Computed values

TaRe4C3 in P-6m2 was studied in r²SCAN, where its total spin moment equals 0.00 μB per formula unit.
Within r²SCAN, PdRuF6 in R-3 is found to have a total magnetic moment per formula unit of 0.00 μB.
Within HSE, Na2NiF6 in P321 is found to have a total spin moment per formula unit of 0.00 μB.
LiAl7 in Fm-3m was studied in r²SCAN, where its total magnetic moment per formula unit equals 0.00 μB.
Within r²SCAN, Fe2C in I4/mcm (remark: another spin order may be lower) is found to have a total spin moment per formula unit of 4.66 μB.
MnBi2P2I2 in R-3m was studied in LDA (remark: another spin order may be lower), where its magnetic moment equals 4.85 μB per formula unit.
Within GGA-PBE, ZrNi4As2 in P42/mnm is found to have a total magnetic moment of 0.00 μB per formula unit.
Within GGA-PBEsol, Cs4IrS4 in C2/m (remark: not the ground state) is found to have a total spin moment of 3.00 μB/formula unit.
Ce2BiN2 in I4/mmm was studied in r²SCAN, where its total spin moment equals 0.00 μB/formula unit.
Th(BH4)4 in I-42m was studied in r²SCAN+rVV10, where its magnetic moment per formula unit equals 0.00 μB.
MoO3 in P63 was studied in r²SCAN, where its net moment per formula unit equals 0.00 μB.
Within r²SCAN+rVV10, Cs2LiVCl6 in Fm-3m is found to have a net magnetic moment of 0.00 μB per formula unit.
Ti2AgAl in P4/mmm was studied in r²SCAN, where its magnetic moment equals 2.1 μB per formula unit.
Rb3LaV2O8 in P-3m1 was studied in r²SCAN, where its total magnetic moment per formula unit equals 0.00 μB.
BaCuFeF6 in P21/c was studied in r²SCAN+U (remark: the magnetic order is undecided), where its net moment per formula unit equals 0.00 μB.
Within GGA-PBE, RuCo11 in Pmm2 (remark: another spin order may be lower) is found to have a net moment per formula unit of 17.57 μB.
Sc2HfTe3 in R-3 was studied in r²SCAN, where its net magnetic moment equals 0.00 μB/formula unit.
Within PBE+U, EuPdIn4 in Cmcm is found to have a magnetic moment per formula unit of 0.00 μB.
HgTe in P-3m1 was studied in r²SCAN+rVV10, where its total magnetic moment per formula unit equals 0.00 μB.
TaMnIrNi in Pmmm was studied in r²SCAN (remark: another spin order may be lower), where its magnetic moment equals 2.80 μB/formula unit.
Within GGA-PBE, CaCoNiSb2 in I-4m2 (remark: another spin order may be lower) is found to have a magnetic moment of 0.80 μB/formula unit.
Within r²SCAN+rVV10, Cs3RbRh2O6 in C2/m is found to have a total spin moment of 0.00 μB per formula unit.
Within r²SCAN, MnCoPt2Ni2 in P2/m (remark: another spin order may be lower) is found to have a magnetic moment of 8.03 μB/formula unit.
Within r²SCAN+rVV10, HeBa3In2O6 in I4/mmm is found to have a net moment per formula unit of 0.00 μB.
LiB2 in P6/mmm was studied in r²SCAN, where its total magnetic moment per formula unit equals 0.00 μB.
Within HSE, Ca3Al2P4 in C2/c is found to have a total magnetic moment of 0.00 μB per formula unit.
HfSeS in P3m1 was studied in LDA, where its magnetic moment equals 0.00 μB/formula unit.
Within r²SCAN+U, K2HgUCl6 in R3 is found to have a net magnetic moment of 2.0 μB per formula unit.
Within r²SCAN, Ba2MgRh4Sb3 in P-4m2 is found to have a magnetic moment per formula unit of 0.78 μB.
Li3NiO2 in P42/mnm was studied in GGA-PBEsol (remark: another spin order may be lower), where its total magnetic moment per formula unit equals 1.00 μB.
Within r²SCAN+U, Al2CrO5 in C2/c is found to have a net moment of 2.0 μB/formula unit.
Within r²SCAN, SrRh2B2 in Fddd is found to have a net magnetic moment of 0.00 μB/formula unit.